Calculated properties

trigonal lead metastannate (space group No. 162) by DFT-r2SCAN => unit cell volume (Z = 2) 237.0 Å³, volume per atom 23.70 Å³
tetragonal InLi₂SrGe (space group No. 107) by BEEF-vdW => unit cell volume (10 atoms) 244.1 Å³
hexagonal HgPbSe₂ (space group No. 187) by rev-vdW-DF2 => unit cell volume (Z = 2) 288.4 Å³, volume per atom 36.06 Å³
LiTiO2 (space group I41/amd) by SevenNet-l3i5 (machine-learned potential) => unit cell volume 142.0 Å³, number of atoms in the cell 16
hexagonal diindium selenide (space group No. 194) by r2SCAN+rVV10 => unit cell volume 164.7 Å³, number of atoms in the cell 6
monoclinic VBa₃SiO₇ (space group No. 4) by r2SCAN+U => unit cell volume 407.0 Å³, number of formula units Z 2, volume per atom 16.96 Å³
trigonal TiTa₃C₂Ge₂ (space group No. 156) by DFT-PBEsol => unit cell volume (Z = 1) 109.6 Å³
monoclinic SnSiO₄ (space group No. 5) by DFT (LDA) => unit cell volume 411.8 Å³, number of formula units Z 4
trigonal Ge₃C (space group No. 156) by GFN1-xTB (tight binding) => unit cell volume 147.6 Å³, number of atoms in the cell 8
tetragonal PbCs₂H₄ (space group No. 139) by DFT-r2SCAN => unit cell volume 340.0 Å³, number of formula units Z 2, volume per atom 24.28 Å³
Na2ZrBr6 (space group P-31m) by r2SCAN+rVV10 => unit cell volume 264.2 Å³, number of atoms in the cell 9
monoclinic Hg₂CdTe₃ (space group No. 9) by MACE-MPA-0 (machine-learned potential) => unit cell volume 886.2 Å³, number of atoms in the cell 24